Within r²SCAN+rVV10, amorphous Ta67Hf23Zr10 oxide (remark: a learned potential made the glass) is found to have a mass density (ρ) of 7.921 g/cm3, an elastic modulus of 104.483 GPa, an average coordination number of the cations of 5.933, a bond length (mean) of 2.023 Å and an E$_{form}$ of -3.225 eV/atom.